[r2SCAN+U] Sr2FeO3 (Immm): largest magnetic moment from the spin density integrated over an atomic sphere = 3.36 μ_B; vs expt.: Sr2FeO3 (phase not stated): ordered moment = 3.1 μB (for Fe)
[r2SCAN] BaCuF5 (Imma): largest magnetic moment from the spin density integrated over an atomic sphere = 1.19 μ_B, splitting between spin-up and spin-down bands averaged over the top 1 eV of filled states = 0.009 eV, average spin splitting within 1 eV above the conduction band minimum = 0.010 eV, relative energy of the lowest-lying non-altermagnetic spin structure (lowest altermagnet taken as zero) = 1.2 meV per magnetic atom
[r2SCAN+U] MgFeV(P2O7)2 (P1): largest magnetic moment from the spin density integrated over an atomic sphere = 4.01 μ_B
[r2SCAN] La2AgSn2 (C2/m): largest magnetic moment from the spin density integrated over an atomic sphere = 0.23 μ_B
[r2SCAN+rVV10] CePuH2I4 (P-6m2): largest magnetic moment from the spin density integrated over an atomic sphere = 4.45 μ_B
[r2SCAN+U] NiCo3O8 (C2/m): largest magnetic moment from the spin density integrated over an atomic sphere = 1.03 μ_B
[r2SCAN+rVV10] K7Fe5S10 (C2/c): largest magnetic moment from the spin density integrated over an atomic sphere = 3.37 μ_B, splitting between spin-up and spin-down bands averaged over the top 1 eV of filled states = 0.012 eV, average spin splitting within 1 eV above the conduction band minimum = 0.004 eV, relative energy of the lowest-lying non-altermagnetic spin structure (lowest altermagnet taken as zero) = -2.3 meV per magnetic atom
[r2SCAN] ScNbGe (I4/mmm): largest magnetic moment from the spin density integrated over an atomic sphere = 0.18 μ_B